Formula; Symmetry; System; Functional; Remark; Result
Hf2N; I41/amd; -; MS-PBEl; -; density of electronic states g(E) within roughly 0.2 eV on either side of the Fermi level 0.418 states/eV per atom
Ti4GaC2P; P-6m2, #187; -; HISS; -; density of electronic states g(E) within roughly 0.2 eV on either side of the Fermi level 0.357 states/eV per atom
W2TiC3; I4/mmm, #139; -; r2SCAN; -; density of electronic states g(E) within roughly 0.2 eV on either side of the Fermi level 0.387 states/eV per atom
GaSbAs2; R-3m, #166; on the lattice of GaAlAs2; HSE06; -; "density of electronic states g(E) within roughly 0.2 eV on either side of the Fermi level 0.280 states/eV per atom; average v_F 13.76 10⁵ m/s"
MgLu2Zn; P4/mmm, #123; -; PBEsol+SOC; -; "density of electronic states g(E) within roughly 0.2 eV on either side of the Fermi level 0.939 states/eV per atom; average v_F 2.546 10⁵ m/s"
(10-10)-oriented Hf3RhAu2Al3 surface; P-62m, #189; 5.8 Å film; vdW-DF-cx; -; density of electronic states g(E) within roughly 0.2 eV on either side of the Fermi level 0.843 states/eV per atom
Cd6SnSiNF; F-43m; -; vdW-DF3-opt1; doubtful; density of electronic states g(E) within roughly 0.2 eV on either side of the Fermi level 0.342 states/eV per atom
ScInC; R-3m, #166; on the lattice of ScInO; WC; -; density of electronic states g(E) within roughly 0.2 eV on either side of the Fermi level 0.474 states/eV per atom